DFT results

C10H14Cl2N8O3 (P-1) | r2SCAN+rVV10 | number of electrons in occupied 2p states per C atom 2.3 | mean energy of the filled carbon 2p states measured from the valence band edge -5.62 eV | number of electrons in occupied 1s states per H atom 0.6 | mean energy of the filled hydrogen 1s states measured from the valence band edge -5.98 eV | number of electrons in occupied 2p states per O atom 4.7 | mean energy of the filled oxygen 2p states measured from the valence band edge -2.89 eV
LaPtGa6 (P4/mmm) | r2SCAN meta-GGA | number of electrons in occupied 5d states per La atom 2.1 | occupied La 5d band centre relative to E_F -2.77 eV | number of electrons in occupied 4f states per La atom 0.2 | occupied La 4f band centre relative to E_F -1.33 eV | number of electrons in occupied 5d states per Pt atom 8.9 | occupied Pt 5d band centre relative to E_F -4.11 eV
CuAuGa (P42/mmc) | r2SCAN meta-GGA | number of electrons in occupied 4p states per Ga atom 2.3 | occupied Ga 4p band centre relative to E_F -3.67 eV
InCu2Sc (P63/mmc) | r2SCAN meta-GGA | number of electrons in occupied 3d states per Sc atom 1.9 | occupied Sc 3d band centre relative to E_F -1.97 eV | number of electrons in occupied 3d states per Cu atom 9.7 | occupied Cu 3d band centre relative to E_F -3.31 eV | number of electrons in occupied 5s states per In atom 1.3 | occupied In 5s band centre relative to E_F -6.17 eV
Ag2BaF4 (I41/a) | r2SCAN meta-GGA | number of electrons in occupied 4d states per Ag atom 9.9 | mean energy of the filled silver 4d states measured from the valence band edge -1.60 eV | number of electrons in occupied 5p states per Ba atom 5.9 | mean energy of the filled barium 5p states measured from the valence band edge -10.47 eV | number of electrons in occupied 2p states per F atom 5.8 | mean energy of the filled fluorine 2p states measured from the valence band edge -3.57 eV
Bi2Ag2Ba (I4/mmm) | r2SCAN+rVV10 | number of electrons in occupied 5p states per Ba atom 6.0 | occupied Ba 5p band centre relative to E_F -14.33 eV | number of electrons in occupied 4d states per Ag atom 9.9 | occupied Ag 4d band centre relative to E_F -5.01 eV | number of electrons in occupied 6s states per Bi atom 1.8 | occupied Bi 6s band centre relative to E_F -11.29 eV
Re2Ce2Si2C (C2/m) | r2SCAN meta-GGA | number of electrons in occupied 3p states per Si atom 2.8 | occupied Si 3p band centre relative to E_F -3.20 eV | number of electrons in occupied 2p states per C atom 3.0 | occupied C 2p band centre relative to E_F -3.95 eV
InMg2BaGe (I4mm) | r2SCAN meta-GGA | number of electrons in occupied 4s states per Ge atom 1.6 | occupied Ge 4s band centre relative to E_F -8.40 eV | number of electrons in occupied 4p states per Ge atom 4.0 | occupied Ge 4p band centre relative to E_F -2.16 eV
YRu6As4 (P-6m2) | r2SCAN meta-GGA | number of electrons in occupied 4d states per Y atom 2.1 | occupied Y 4d band centre relative to E_F -2.96 eV | number of electrons in occupied 4d states per Ru atom 7.3 | occupied Ru 4d band centre relative to E_F -2.48 eV | number of electrons in occupied 4s states per As atom 1.5 | occupied As 4s band centre relative to E_F -12.35 eV
In3FeSc4 (P4/mmm) | r2SCAN meta-GGA | number of electrons in occupied 5p states per In atom 2.5 | occupied In 5p band centre relative to E_F -2.54 eV
V5IrPt4 (P4/mmm) | r2SCAN meta-GGA | number of electrons in occupied 3d states per V atom 3.9 | occupied V 3d band centre relative to E_F -1.90 eV | number of electrons in occupied 5d states per Ir atom 7.9 | occupied Ir 5d band centre relative to E_F -3.55 eV | number of electrons in occupied 5d states per Pt atom 8.8 | occupied Pt 5d band centre relative to E_F -4.32 eV
AlPt9Y2 (Cmmm) | r2SCAN meta-GGA | number of electrons in occupied 4d states per Y atom 1.9 | occupied Y 4d band centre relative to E_F -3.23 eV | number of electrons in occupied 5d states per Pt atom 9.0 | occupied Pt 5d band centre relative to E_F -3.46 eV | number of electrons in occupied 3p states per Al atom 2.2 | occupied Al 3p band centre relative to E_F -4.34 eV
NbPd5Al (P4/mmm) | r2SCAN meta-GGA | number of electrons in occupied 4d states per Nb atom 3.9 | occupied Nb 4d band centre relative to E_F -3.53 eV | number of electrons in occupied 4d states per Pd atom 9.3 | occupied Pd 4d band centre relative to E_F -3.91 eV | number of electrons in occupied 3p states per Al atom 2.1 | occupied Al 3p band centre relative to E_F -3.82 eV
SnPdAg2F8 (P-1) | r2SCAN meta-GGA | number of electrons in occupied 5p states per Sn atom 0.7 | mean energy of the filled tin 5p states measured from the valence band edge -6.18 eV | number of electrons in occupied 2p states per F atom 5.6 | mean energy of the filled fluorine 2p states measured from the valence band edge -4.70 eV
ZrTi3Pd2 (P4mm) | r2SCAN meta-GGA | number of electrons in occupied 4d states per Zr atom 3.2 | occupied Zr 4d band centre relative to E_F -1.55 eV | number of electrons in occupied 3d states per Ti atom 2.8 | occupied Ti 3d band centre relative to E_F -1.50 eV | number of electrons in occupied 4d states per Pd atom 9.2 | occupied Pd 4d band centre relative to E_F -3.90 eV
SrRhPt2Ga4 (R-3m) | r2SCAN meta-GGA | number of electrons in occupied 4d states per Rh atom 8.4 | occupied Rh 4d band centre relative to E_F -2.76 eV | number of electrons in occupied 5d states per Pt atom 9.0 | occupied Pt 5d band centre relative to E_F -3.83 eV | number of electrons in occupied 4s states per Ga atom 1.2 | occupied Ga 4s band centre relative to E_F -6.81 eV
Ni3Au2In2 (R-3m) | r2SCAN meta-GGA | number of electrons in occupied 3d states per Ni atom 9.0 | occupied Ni 3d band centre relative to E_F -1.46 eV | number of electrons in occupied 5d states per Au atom 9.7 | occupied Au 5d band centre relative to E_F -4.68 eV | number of electrons in occupied 5s states per In atom 1.3 | occupied In 5s band centre relative to E_F -6.36 eV
C6H6O6U (Pnnm) | r2SCAN+rVV10 | number of electrons in occupied 2p states per C atom 2.6 | mean energy of the filled carbon 2p states measured from the valence band edge -3.78 eV | number of electrons in occupied 2p states per O atom 4.5 | mean energy of the filled oxygen 2p states measured from the valence band edge -2.60 eV
Cr2MnZnF8 (C2/m) | r2SCAN+U | number of electrons in occupied 2p states per F atom 5.7 | mean energy of the filled fluorine 2p states measured from the valence band edge -6.32 eV
Bi2Ba6Te3O18 (Immm) | r2SCAN meta-GGA | number of electrons in occupied 5p states per Ba atom 5.9 | mean energy of the filled barium 5p states measured from the valence band edge -11.38 eV | number of electrons in occupied 6s states per Bi atom 1.7 | mean energy of the filled bismuth 6s states measured from the valence band edge -7.82 eV | number of electrons in occupied 6p states per Bi atom 1.2 | mean energy of the filled bismuth 6p states measured from the valence band edge -4.91 eV
La2Au3Al4Ge (P-4m2) | r2SCAN meta-GGA | number of electrons in occupied 3p states per Al atom 2.2 | occupied Al 3p band centre relative to E_F -3.22 eV | number of electrons in occupied 4s states per Ge atom 1.3 | occupied Ge 4s band centre relative to E_F -8.74 eV | number of electrons in occupied 4p states per Ge atom 2.9 | occupied Ge 4p band centre relative to E_F -3.56 eV
SnAl3Nb12 (Pmmm) | r2SCAN meta-GGA | number of electrons in occupied 4d states per Nb atom 4.3 | occupied Nb 4d band centre relative to E_F -1.82 eV | number of electrons in occupied 3p states per Al atom 2.2 | occupied Al 3p band centre relative to E_F -2.46 eV | number of electrons in occupied 5s states per Sn atom 1.2 | occupied Sn 5s band centre relative to E_F -8.41 eV
Nb2Cs5S4Cl9 (Immm) | r2SCAN+rVV10 | number of electrons in occupied 5p states per Cs atom 6.0 | mean energy of the filled cesium 5p states measured from the valence band edge -7.78 eV | number of electrons in occupied 4d states per Nb atom 3.8 | number of electrons in occupied 3p states per S atom 4.2 | number of electrons in occupied 3p states per Cl atom 5.6 | mean energy of the filled chlorine 3p states measured from the valence band edge -2.80 eV
β-CoB4O7 | r2SCAN+U | number of electrons in occupied 3d states per Co atom 7.2 | mean energy of the filled cobalt 3d states measured from the valence band edge -2.29 eV | number of electrons in occupied 2p states per B atom 1.1 | mean energy of the filled boron 2p states measured from the valence band edge -6.55 eV | number of electrons in occupied 2p states per O atom 4.9 | mean energy of the filled oxygen 2p states measured from the valence band edge -4.30 eV
Hf2MnZn (P4/mmm) | r2SCAN meta-GGA | number of electrons in occupied 5d states per Hf atom 3.3 | occupied Hf 5d band centre relative to E_F -2.07 eV | number of electrons in occupied 3d states per Mn atom 6.0 | occupied Mn 3d band centre relative to E_F -1.37 eV | number of electrons in occupied 3d states per Zn atom 9.9 | occupied Zn 3d band centre relative to E_F -7.28 eV